DFT results

| Crystal | Symmetry | Method | Result |
|---|---|---|---|
| AuCuSn2 | P-3m1 | LDA | unit cell volume 78.91 Å³; number of atoms in the cell 4 |
| NaIn2TiCl6 | R-3 | PET-OMat-S (machine-learned potential) | cell volume V (hexagonal axes, Z = 3) 830.6 Å³ |
| Zr6IrSe2 | P-62m | SevenNet-l3i5 (machine-learned potential) | unit-cell volume (9 atoms) 182.7 Å³ |
| LaFe2Ga | P63/mmc | PBEsol | unit cell volume (8 atoms) 147.2 Å³ |
| Mg2TaPt3 | P4/mmm | r2SCAN+SOC | volume of the unit cell 94.10 Å³; number of formula units Z 1 |
| zinc blende SiGe | F-43m | Tersoff (force field) | volume of the unit cell (8 atoms) 170.2 Å³ |
| Sr2ZrNbO6 | P4/mmm | r2SCAN | conventional cell volume (Z = 1) 137.2 Å³ |
| Ta2V3W | R-3m | HSE06 | cell volume (hexagonal axes) 276.4 Å³; number of atoms in the cell 18 |
| Sr3AsBi | Pm-3m | r2SCAN+SOC | unit-cell volume (Z = 1) 201.1 Å³; volume per atom 40.23 Å³ |
| CaWO4 | I41/a | PET-OMAD-S (machine-learned potential) | unit cell volume 307.3 Å³; number of formula units Z 4 |
| CrNi14Pt | P4/mmm | r2SCAN | volume of the conventional unit cell (16 atoms) 177.1 Å³ |
| PtRh3Cu2Al10 | Amm2 | PET-MAD-S 1.6 (machine-learned potential) | volume of the unit cell (Z = 2) 444.2 Å³ |
| L12 Ni3Ge | Pm-3m | CHGNet 0.3.0 (machine-learned potential) | conventional cell volume 45.44 Å³; number of atoms in the cell 4 |
| L12 PdAu3 | Pm-3m | r2SCAN+rVV10 | volume of the conventional unit cell 66.69 Å³; number of atoms in the cell 4 |
| HgBr2Cl4 | P2/m | PBE | unit cell volume 244.7 Å³; number of atoms in the cell 7 |
| L12 Pd3Au | Pm-3m | PBEsol | volume of the conventional unit cell (Z = 1) 60.98 Å³ |